Q: What does r²SCAN+rVV10 give for NiCoSe2 in P-4m2?
A: The net moment is 0.02 μB per atom.